DFT results

We ran spin-polarised G₀W₀@r2SCAN (with PBEsol+U's spin-orbit coupling added) on monoclinic LiNiO2 in P2_1/c, No. 14 (start: r²SCAN) and found that its conduction band edge spin splitting (r2SCAN+G0W0 with SOC) is 0.00 eV and its energy of the lowest unoccupied d level above the conduction band minimum (G0W0 on r2SCAN, with SOC) is 0.00 eV.
We ran spin-polarised G₀W₀@r2SCAN (with PBEsol+U's spin-orbit coupling added) on tetragonal spinel MnV2O4 in I4_1/a, No. 88 (start: r²SCAN) and found that its conduction band edge spin splitting (r2SCAN+G0W0 with SOC) is 0.25 eV and its energy of the lowest unoccupied d level above the conduction band minimum (G0W0 on r2SCAN, with SOC) is 0.00 eV.